Cr3TeBr6Cl (#156) by r2SCAN+rVV10 (remark: the magnetic order is undecided) -> M_tot 9.00 μB per formula unit
GaCo2V2Sb (#122) by r2SCAN+rVV10 -> M_tot 0.00 μB per formula unit
Sc2YSe3 (#164) by r2SCAN -> M_tot 0.00 μB per formula unit
Y2Ce2O7 (#227) by r2SCAN -> M_tot 0.00 μB per formula unit
VLi2Cl4 (#74) by r2SCAN+rVV10 -> M_tot 0.00 μB per formula unit
V2Ba3O5F2 (#139) by PBE+U -> M_tot 0.00 μB per formula unit
Co3MnHf2 (#194) by HSE06 (remark: not the ground state) -> M_tot 6.09 μB per formula unit
Mn2Ge (#139) by LDA -> M_tot 3.04 μB per formula unit
Zr4AlGe (I422) by r2SCAN -> M_tot 0.00 μB per formula unit
CoSr2Tl2O7 (#113) by r2SCAN -> M_tot 0.00 μB per formula unit
Co2YSb2 (#139) by HSE12s -> M_tot 3.17 μB per formula unit
layered VLiO2 by r2SCAN -> M_tot 0.00 μB per formula unit
Ca2Zr4MnZnAs7 (R3m) by r2SCAN -> M_tot 0.00 μB per formula unit
HgF2 (#194) by PBE -> M_tot 0.00 μB per formula unit
InZn4P5 (#36) by r2SCAN+rVV10 -> M_tot 0.00 μB per formula unit
Be2PbN2 (#140) by r2SCAN -> M_tot 0.00 μB per formula unit
L10 CuNi (#123) by r2SCAN -> M_tot 0.4 μB per formula unit
ReHf2 (#194) by PBE -> M_tot 0.00 μB per formula unit
MnB31N32 (#215) by r2SCAN (remark: the magnetic order is undecided) -> M_tot 4.00 μB per formula unit
Sc30FeGdTe16Se32 (#25) by r2SCAN+rVV10 (remark: the magnetic order is undecided) -> M_tot 12.0 μB per formula unit
NiCu2SiSe4 (#42) by M06-SX -> M_tot 0.00 μB per formula unit
BaPd6O12 (C2/m) by r2SCAN -> M_tot 2.00 μB per formula unit
TbCsTeCl2 (#62) by r2SCAN+rVV10 (remark: 4f moments left out) -> M_tot 0.00 μB per formula unit
Zn5PdTi2 (#139) by r2SCAN -> M_tot 0.00 μB per formula unit
AlFe3C (#166) by r2SCAN -> M_tot 0.00 μB per formula unit
PtCu2I5 (#87) by r2SCAN -> M_tot 0.00 μB per formula unit
HfRb2Te3 (#14) by r2SCAN+rVV10 -> M_tot 0.00 μB per formula unit
Ca2SbH2 (#139) by r2SCAN -> M_tot 0.00 μB per formula unit
gamma-MgH2 (#60) by r2SCAN -> M_tot 0.00 μB per formula unit
Ni3ZnGaSn (P-6m2) by r2SCAN -> M_tot 0.00 μB per formula unit
P5N5Br10 (#1) by r2SCAN+rVV10 -> M_tot 0.00 μB per formula unit
NiCoFe (#44) by PBEsol -> M_tot 4.76 μB per formula unit